First-principles data

We ran r²SCAN on BaMg4Zn4 (#137) and found that its energy above the hull (EAH) is 53 meV/atom, its energy of cohesion is 1.76 eV per atom, its density of states at the Fermi level is 0.48 per eV per atom, its bare electronic specific heat coefficient γ is 10.08 mJ/(mol K²) and its density ρ is 4.00 g/cm3. We ran GGA-PBEsol on KLiS (#129) and found that its coefficient of linear expansion at 300 K averaged over the three principal axes is 26.48 ppm/K, its heat-capacity-weighted average of the mode Grüneisen parameters at 300 K is 1.357, its isobaric heat capacity at 300 K is 69.90 J/(mol K) and its third-law entropy at 298.15 K is 86.73 J/(mol K).